First-principles data

rock salt hafnium mononitride, +3% biaxial strain in the (001) plane, other dimensions held by SevenNet-0 (machine-learned potential) -> lowest optical phonon frequency at Γ (imaginary shown as negative) 285.9 1/cm
CuAgIn2Te4 in I-4 by GGA-PBEsol -> compression modulus 47 GPa